According to GGA-PBE, triclinic In4AsPO10 (P1) has a conventional cell volume (16 atoms) of 216.5 Å³ and a volume per atom of 13.53 Å³. According to r²SCAN, tetragonal intermetallic Nb4Mn (I4/m) has a cell volume V of 165.4 Å³, a number of atoms in the cell of 10 and a volume per atom of 16.54 Å³. At the r²SCAN+U level, orthorhombic BaNiO2 (barium nickel oxide) (Fdd2) shows a cell volume of 492.5 Å³ and a number of formula units Z of 8. According to vdW-DF2, monoclinic Li3NiCoMnO6 (C2) has a conventional cell volume of 216.5 Å³ and a number of formula units Z of 2. At the r²SCAN+rVV10 level, MgCd2O3 (P-3m1) shows a conventional cell volume (Z = 1) of 70.62 Å³. At the GGA-PBEsol level, face-centered cubic elemental magnesium (remark: doubtful) shows a cell volume V (4 atoms) of 90.28 Å³. According to r²SCAN, Sc4PAsBiSb (P2/m) has a unit cell volume of 181.7 Å³ and a number of formula units Z of 1. According to r²SCAN, orthorhombic ZnBe3Se4 (zinc beryllium selenide) (Pmn2_1) has a cell volume (Z = 2) of 295.7 Å³. At the r²SCAN level, orthorhombic Y2TaO5 (yttrium tantalum oxide) (Pnma) shows a volume of the conventional unit cell of 417.6 Å³ and a number of atoms in the cell of 32. At the vdW-DF level, cubic intermetallic LiYAuTl (F-43m) shows a unit cell volume (Z = 4) of 344.6 Å³ and a volume per atom of 21.54 Å³. At the r²SCAN level, tetragonal intermetallic La3PdZn2 (P4/mmm) shows a conventional cell volume (6 atoms) of 155.2 Å³. At the r²SCAN level, orthorhombic CaMnTa2N4 (calcium manganese tantalum nitride) (Cmcm) shows a unit-cell volume of 364.8 Å³, a number of atoms in the cell of 32 and a volume per atom of 11.40 Å³. According to GGA-PBEsol, hexagonal CeTeH (P6_3/mmc) has a cell volume V of 122.5 Å³, a number of atoms in the cell of 6 and a volume per atom of 20.42 Å³. According to r²SCAN, orthorhombic RbTaS3 (rubidium tantalum sulfide) (Cmc2_1) has a cell volume V of 585.8 Å³ and a number of atoms in the cell of 20. At the PET-OMat-S (machine-learned potential) level, monoclinic ordered Zn0.5Cd0.5S0.5Se0.25Te0.25 (C2) shows a unit cell volume (16 atoms) of 418.5 Å³. At the r²SCAN level, wurtzite boron monoarsenide (P6_3mc) shows a conventional cell volume of 54.68 Å³, a number of formula units Z of 2 and a volume per atom of 13.67 Å³. At the r²SCAN level, rhombohedral Ba6Mo3WO18 (barium molybdenum tungsten oxide) (R3) shows a volume of the unit cell (hexagonal axes) of 1242 Å³ and a number of formula units Z of 3. According to Stillinger-Weber (force field), 8H-zinc monosulfide (P6_3mc) has a unit cell volume (Z = 8) of 315.9 Å³ and a volume per atom of 19.75 Å³. At the GGA-PBEsol level, Pt3Fe2Ni (Pmm2) shows a volume of the conventional unit cell of 79.57 Å³ and a number of formula units Z of 1. According to r²SCAN, hexagonal YMn3B2 (yttrium manganese boride) (P6/mmm) has a conventional cell volume of 73.74 Å³ and a number of formula units Z of 1. At the MS-B86bl level, orthorhombic intermetallic MoPt3 (Pmmm) shows a volume of the conventional unit cell (Z = 1) of 59.65 Å³ and a volume per atom of 14.91 Å³. According to SevenNet-l3i5 (machine-learned potential), tetragonal Ru8Ge (ruthenium germanide) (I4/mmm) has a unit cell volume of 253.9 Å³ and a number of formula units Z of 2. At the PET-MAD-S 1.6 (machine-learned potential) level, hexagonal intermetallic PdCu3InBi (P-6m2) shows a unit-cell volume (6 atoms) of 102.3 Å³. According to GGA-PBEsol, tetragonal BiGeSbTe4 (I-4m2) has a conventional cell volume of 444.2 Å³ and a number of formula units Z of 2.